At the r²SCAN+rVV10 level, OsSbS (P21/c) shows a net magnetic moment of 0.00 μB per formula unit.

At the r²SCANh level, TiMnO4 (P2_1/c) shows a net magnetic moment of 0.00 μB per formula unit.

According to r²SCAN+rVV10, CuSbN2F6 (Pnma) has a net magnetic moment of 0.00 μB per formula unit.

According to r²SCAN, MoO2Cl2 (Cc) has a net magnetic moment of 0.00 μB per formula unit.

At the r²SCAN level, SrYO2 (P21/m) shows a net magnetic moment of 0.00 μB per formula unit.

According to r²SCAN, Li2Pd3O7 (P-1) has a net magnetic moment of 0.00 μB per formula unit.

According to PBEsol, FeCu3Ni3 (I4mm) (remark: another spin order may be lower) has a net magnetic moment of 3.37 μB per formula unit.

According to r²SCAN, Ta2Zn4N (P312) has a net magnetic moment of 0.00 μB per formula unit.

At the r²SCAN+rVV10 level, FeMo5Ge2 (P-4m2) (remark: another spin order may be lower) shows a net magnetic moment of 2.55 μB per formula unit.

At the r²SCAN+rVV10 level, CdC6H9N9·3H2O (Cc) shows a net magnetic moment of 0.00 μB per formula unit.

According to vdW-DF-cx, SbAs3Se6 (P-1) has a net magnetic moment of 0.00 μB per formula unit.

At the r²SCAN+rVV10 level, SnSb2Te3 (P-3m1) shows a net magnetic moment of 0.00 μB per formula unit.

According to r²SCAN, Pr4MnFe3Si4 (P-4m2) (remark: 4f moments left out) has a net magnetic moment of 0.00 μB per formula unit.

At the mTASK level, BaLaFe4O7 (I-4) (remark: another spin order may be lower) shows a net magnetic moment of 17.00 μB per formula unit.

According to r²SCAN, Fe3Ni12Rh (P4/mmm) has a net magnetic moment of 18.46 μB per formula unit.

According to PBEsol, Sc5Co4In (P4/mmm) has a net magnetic moment of 1.19 μB per formula unit.

According to r²SCAN, MnFeSi4 (Cmce) has a net magnetic moment of 0.00 μB per formula unit.

At the LDA level, Ba2YCu3O7 (Pmmm) shows a net magnetic moment of 0.00 μB per formula unit.

At the PBEsol level, FeCoPt6Cu8 (P-1) (remark: another spin order may be lower) shows a net magnetic moment of 5.03 μB per formula unit.

At the LDA level, CeBiTe (P4/nmm) (remark: another spin order may be lower) shows a net magnetic moment of 0.71 μB per formula unit.

According to HSE06, RbAlO2 (Fd-3m) has a net magnetic moment of 0.00 μB per formula unit.

At the r²SCAN level, Lu2Ti2O5Se2 (I4/mmm) shows a net magnetic moment of 0.00 μB per formula unit.

At the r²SCAN level, NiAs-type CrAs (remark: other calculations of this phase find no net moment) shows a net magnetic moment of 2.76 μB per formula unit.

At the r²SCAN level, Sr2GaOsO6 (P4/mmm) shows a net magnetic moment of 0.00 μB per formula unit.